Computed values

## monoclinic BiGaPt$_2$ in P2$_1$/m
r2SCAN results
cell volume per atom: 19.5 Å3/atom

## InBN2 in P-4m2, -1.5% biaxial strain in the (110) plane
r2SCAN results
lowest q = 0 optical phonon frequency ν$_{opt}$ (minus sign if imaginary): 249.9 cm⁻¹
average lattice thermal conductivity at 300 K: 30.84 W/(m·K)
κ$_L$ perpendicular to c at 300 K: 32.62 W/(m·K)
lattice thermal conductivity parallel to c (300 K): 27.27 W/(m·K)
direction-averaged lattice contribution to the thermal conductivity at 300 K with every element isotopically pure: 31.03 W/(m·K)

## Sr7AuGa16Te16Se16 in P2
r2SCAN results
mass density: 5.09 g/cm^3
energy relative to competing phases: 46 meV atom⁻¹
E$_{coh}$: 3.42 eV atom⁻¹

## Mg2Ir3Sn2 in R-3m
r2SCAN results
product of resistivity and electron mean free path along the least favourable axis: 32.2 ×10⁻¹⁶ Ω m²

## monoclinic IrHg$_2$K$_2$O$_6$ in C2/m
r2SCAN results
energy above the convex hull: 36 meV atom⁻¹
E$_{coh}$: 3.37 eV atom⁻¹
mass density: 6.07 g/cm^3
formation energy with SOC: -0.941 eV atom⁻¹

## Na2FeOsO6 in C2/m
r2SCAN results
Curie temperature (Tc): 147 K
T$_{MF}$: 238 K
Curie–Weiss temperature: 238 K
width of the magnon spectrum: 65 meV

## rhombohedral Ir$_2$Rh$_7$La$_3$ in R-3m
r2SCAN results
La 5d projected DOS at the Fermi level (states/eV per La atom): 0.34
La 4f projected DOS at the Fermi level (states/eV per La atom): 0.066
Rh 4d projected DOS at the Fermi level (states/eV per Rh atom): 0.97
Ir 5d projected DOS at the Fermi level (states/eV per Ir atom): 1.58

## monoclinic PuSc$_2$Tl$_3$S$_6$ in C2/m
r2SCAN results
d$_{NN}$(Sc–S): 2.61 Å
d$_{NN}$(Pu–S): 2.78 Å
d$_{NN}$(Tl–S): 3.14 Å

## amorphous In58Ge23Mg13Al6 oxide
r2SCAN results
remark: a learned potential made the glass
zero-frequency dielectric constant: 13.5

## Cs2CdGe3Se8 in P212121
rev-vdW-DF2 results
calculated min. direct gap: 1.28 eV
measured: band gap 2.49 eV (orthorhombic)

## Cr$_2$GeC MAX phase (10-12) in P6$_3$/mmc
r2SCAN results
E$_{vac}$ − E$_F$: 4.35 eV

## Hg4Te3S in P-4m2
r2SCAN + spin-orbit coupling results
remark: The undoped crystal's own electrons and holes change the coefficient by 10 μV/K or more up to 10¹⁹ per cm³ at 300 K, up to 10²⁰ at 600 K and up to 10²⁰ at 900 K, and the second set's often at heavier doping and lower temperature too. Those values, of which some even have their sign reversed, hang on the gap, and on giving electrons and holes the same relaxation time. r2SCAN usually makes a gap too narrow
undoped Seebeck coefficient α at 300 K (scattering rate ∝ DOS): -134 uV/K
undoped Seebeck coefficient α at 600 K (scattering rate ∝ DOS): -109 uV/K
undoped Seebeck coefficient α at 900 K (scattering rate ∝ DOS): -92 uV/K

## tetragonal Pt$_5$Y$_4$Ca in P4/mmm
r2SCAN results
Im ε$_{inter}$ at ħω = 3 eV: 5.6
Im ε$_{inter}$ at ħω = 5 eV: 11

## rhombohedral In$_2$Ni$_3$S$_2$ (01-12) in R-3m, terminated by NiIn$_2$ over S
r2SCAN results
E$_{vac}$ − E$_F$: 4.28 eV

## tetragonal Mg$_2$B$_{24}$C (001) in P-4n2, terminated by 2 B over 10 B, from the bulk band edges
HSE06 results
surface ionization potential: 6.39 eV

## orthorhombic Rh$_2$Ir$_3$La in Cmmm
MACE-MPA-0 (machine-learned potential) results
cell volume per atom: 18.0 Å3/atom

## orthorhombic TaInY$_2$O$_7$ in Ama2
PBEsol results
Debye temperature from elastic wave velocities: 408.8 K

## triclinic PuRb$_2$HCl$_6$ in P-1
r2SCAN+rVV10 results
calculated min. direct gap: 1.09 eV
calculated SOC-corrected band gap: 0.89 eV

## orthorhombic SiS$_2$(010) on cubic KZnF$_3$(100)
r2SCAN+rVV10 with HSE06 band edges results
valence-band edge of SiS$_2$ above that of KZnF$_3$: 0.243 eV
conduction-band edge of SiS$_2$ above that of KZnF$_3$: -2.26 eV

## EuICl in Pnma
r2SCAN+U results
mean local plus induced spin moment per Eu atom: 6.97 μ_B

## Cmc21 MoP2(010) on Fm-3m Tl2PtCl6(100)
r2SCAN+rVV10 with HSE06 band edges results
remark: this method failed a lab check: a barrier's change between two metals on one substrate
n-type Schottky barrier: 0.47 eV
p-type Schottky barrier: 2.09 eV

## NiPdO3 in R-3
r2SCAN+U results
Ni RMS displacement per axis at 0 K: 0.038 Å
Pd RMS displacement per axis at 0 K: 0.028 Å
O RMS displacement per axis at 0 K: 0.050 Å

## monoclinic Al$_2$Sr$_3$Ge$_4$ in C2/m
r2SCAN + spin-orbit coupling results
remark: The undoped crystal's own electrons and holes change the coefficient by 10 μV/K or more up to 10¹⁹ per cm³ at 300 K, up to 10²⁰ at 600 K and up to 10²⁰ at 900 K, and the second set's often at heavier doping and lower temperature too. Those values, of which some even have their sign reversed, hang on the overlap, and on giving electrons and holes the same relaxation time. r2SCAN can close a real gap. HSE06 gives these bands no gap
Seebeck coefficient S of the undoped material at 300 K: 3 uV/K
Seebeck coefficient S of the undoped material at 600 K: -5 uV/K
Seebeck coefficient S of the undoped material at 900 K: -16 uV/K

## monoclinic Hf$_2$Ce$_5$O$_{12}$ in C2/m
r2SCAN results
remark: the magnetic order is undecided
maximum local moment m$_{max}$: 0.84 μ_B
net magnetization: 0.00 T